First-principles data

Crystal & Symmetry & Case & Method & avg. surface energy γ_s [J m-2] & Average tensile surface stress (τ_11 + τ_22)/2 [N/m] \\
\hline
orthorhombic Be1 Hg1 S2(110) surface & Pna21, No. 33 & terminated by HgS over HgS and, on the other side, terminated by Hg over S & r²SCAN & 0.35 & 0.1 \\